Calculated properties

rhombohedral CuAlF6 (space group R-3) | BLYP | calculated widest gap near the Fermi level: 5.854 eV | calculated gap between filled and empty levels: 0.865 eV
cubic Ca6GeO8 (space group Fm-3m), neutral antisite Ge on the Ca sublattice, 30 atoms/cell | hybrid DFT (HSE06) | calculated widest gap near the Fermi level: 2.800 eV | calculated gap between filled and empty levels: 2.800 eV
monoclinic dimagnesium tricarbide (space group C2/m), N substituting for C (5-fold site), 1 of 36 replaced | r2SCAN+rVV10 | calculated widest gap near the Fermi level: 1.563 eV | calculated gap between filled and empty levels: 0.000 eV
rhombohedral YSc4CuS8 (space group R3m), neutral vacancy on the S sublattice (next to 4 Sc), 28 atoms/cell | HSE12 | calculated widest gap near the Fermi level: 1.358 eV | calculated gap between filled and empty levels: 1.011 eV